When hexagonal Co(0001)/LaZn(110) is calculated with r²SCAN+rVV10, the work of separation is 2.99 J/m², the shortest distance across is 2.45 Å and the contact potential is 1.87 eV. We ran r²SCAN+rVV10 on hexagonal YSi2(10-10)/Sr2GeSe4(010) (remark: this method failed a lab check: work of separation) and found that its work of separation is 0.41 J/m². When BaNbO3(100)/monoclinic MoTe2(001) is calculated with r²SCAN+rVV10, the work of separation is 1.08 J/m², the shortest distance across is 3.28 Å and the contact potential is -2.59 eV. We ran r²SCAN+rVV10 on Ru4Si3(001)/TaN(11-20) (P-6m2), fit 2 and found that its work of separation is 3.71 J/m², its shortest distance across is 2.03 Å and its contact potential is -0.00952 eV. When R-3m PtCoO2(0001) on C2/m In2Ge2O7(110), fit 2 is calculated with r²SCAN+rVV10 (remark: this method failed a lab check: work of separation), the work of separation is 2.95 J/m². When P21/c La2SiO5(100) on R-3m RbTbSe2(10-14) is calculated with r²SCAN+rVV10, the work of separation is 0.781 J/m², the shortest distance across is 2.16 Å and the interface dipole is -0.550 eV. We ran r²SCAN+rVV10 on MoP(10-11)/RbSmSe2(10-14) (remark: this method failed a lab check: work of separation) and found that its work of separation is 1.39 J/m². When SiO2(101) (P41212)/Te2O5(10-1) is calculated with r²SCAN+rVV10, the work of separation is 2.16 J/m², the shortest distance across is 1.60 Å and the interface dipole is 0.817 eV. When Pnma YScO3(100) on Pm-3m SrTiO3(110) is calculated with r²SCAN+rVV10, the work of separation is 2.82 J/m², the shortest distance across is 1.98 Å and the interface dipole is -0.283 eV. We ran r²SCAN+rVV10 on P-3m1 CaI2(0001) on Fm-3m Li2O(111) and found that its work of separation is 0.211 J/m², its shortest distance across is 2.99 Å and its interface dipole is 0.0185 eV. We ran r²SCAN+rVV10 on NdOBr(001)/LaOBr(001) and found that its work of separation is 0.500 J/m², its shortest distance across is 3.50 Å and its interface dipole is 0.118 eV. When PbTe(100)/monoclinic Al2O3(100) is calculated with r²SCAN+rVV10, the work of separation is 0.35 J/m², the shortest distance across is 3.35 Å and the interface dipole is -0.01 eV. We ran r²SCAN+rVV10 on Ni(111) on a Ta-terminated tungsten carbide-structured TaN(10−12) substrate and found that its work of separation is 4.47 J/m², its work of adhesion (at most twice the metal's surface energy) is 4.47 J/m², its contact angle is 36.0 degrees and its spacing is 1.78 Å. We ran r²SCAN+rVV10 on KZnF3(110)/rhombohedral BaTiO3(11-20) and found that its work of separation is 2.21 J/m², its shortest distance across is 1.95 Å and its interface dipole is 0.626 eV. When Au(110)/Nb2B3(010), fit 3 is calculated with r²SCAN+rVV10, the work of separation is 3.57 J/m², the shortest distance across is 2.47 Å and the contact potential is 0.833 eV. We ran r²SCAN+rVV10 on ScAl3C3(0001)/Cu2O(111) and found that its work of separation is 2.86 J/m² and its shortest distance across is 1.93 Å. We ran r²SCAN+rVV10 on Sb(0001) on a Pt2Si(112) substrate (remark: this method failed its lab check) and found that its work of separation is 1.39 J/m², its work of adhesion (at most twice the metal's surface energy) is 0.60 J/m² and its contact angle is 0 degrees. When RhTe(10-10)/CaI2(0001) is calculated with r²SCAN+rVV10 (remark: this method failed a lab check: work of separation), the work of separation is 0.216 J/m². We ran r²SCAN+rVV10 on CaO2H2(0001)/Zn2SnO4(101) [spinel (111)] and found that its work of separation is 1.00 J/m², its shortest distance across is 1.68 Å and its interface dipole is -3.01 eV. When P63/mmc PtSb(10-10) on P213 RuSi(110) is calculated with r²SCAN+rVV10 (remark: this method failed a lab check: work of separation), the work of separation is 2.37 J/m². When Cu2HgSiS4(110)/ZnGeN2(100) is calculated with r²SCAN+rVV10, the work of separation is 0.99 J/m², the shortest distance across is 1.72 Å and the interface dipole is 0.15 eV. When Nb3Te4(10-10)/CuBSe2(101) is calculated with r²SCAN+rVV10 (remark: this method failed a lab check: work of separation), the work of separation is 0.976 J/m². When IrSi(011)/ZnF2(101) is calculated with r²SCAN+rVV10 (remark: this method failed a lab check: work of separation), the work of separation is 1.25 J/m². When Mg(0001) on WB(112) (α-MoB structure) is calculated with r²SCAN+rVV10, the work of separation is 2.32 J/m², the work of adhesion (at most twice the metal's surface energy) is 1.33 J/m², the contact angle is 0 degrees and the spacing is 2.07 Å. We ran r²SCAN+rVV10 on AgBr(100)/Pb2ZrTiO6(110) [perovskite (100)] and found that its work of separation is 0.920 J/m², its shortest distance across is 2.60 Å and its interface dipole is 1.11 eV. We ran r²SCAN+rVV10 on Fm-3m SrS(100) on Immm CsO(013) and found that its work of separation is 0.118 J/m², its shortest distance across is 3.77 Å and its interface dipole is 0.683 eV. We ran r²SCAN+rVV10 on fcc Co(100)/FeS2(100) (remark: this method failed a lab check: work of separation) and found that its work of separation is 2.32 J/m². We ran r²SCAN+rVV10 on R-3c LaCuO3(01-12) on P63mc GaN(11-20) (remark: this method failed a lab check: work of separation) and found that its work of separation is 2.82 J/m². We ran r²SCAN+rVV10 on Cd(0001) on a WB(110) substrate and found that its work of separation is 1.78 J/m², its work of adhesion (at most twice the metal's surface energy) is 0.92 J/m², its contact angle is 0 degrees and its spacing is 2.09 Å. When MgCl2(0001)/CaZn2As2(0001) is calculated with r²SCAN+rVV10, the work of separation is 0.222 J/m², the shortest distance across is 3.18 Å and the interface dipole is -0.351 eV. We ran r²SCAN+rVV10 on SrMg2Sb2(0001)/Lu2SiO5(11-1) and found that its work of separation is 1.26 J/m², its shortest distance across is 1.98 Å and its interface dipole is 1.13 eV. We ran r²SCAN+rVV10 on Imma Zn2SnO4(101) [spinel (111)] on Pmc21 InGaN2(100) [wurtzite (11-20)] and found that its work of separation is 1.81 J/m², its shortest distance across is 1.89 Å and its interface dipole is -0.96 eV.